Computed values

Crystal  Symmetry  Theory  Electron effective mass along c [m_0]  Conduction-band effective mass along b [m_0]  Electron effective mass me* along the a direction [m_0]
Ba2CdP2  Cmc21  r2SCAN+rVV10  0.26  0.26  0.33